DFT results

Task: estimate the PET-OMat-S (machine-learned potential) result for ordered Zr₀.₅Hf₀.₅Ga₂ [P6/mmm].
Answer: conventional cell volume 107.0 Å³ and number of atoms in the cell 6

Task: estimate the r2SCAN+rVV10 result for ZrBa₂O₄ [P4/mmm].
Answer: conventional cell volume 236.0 Å³ and number of formula units Z 2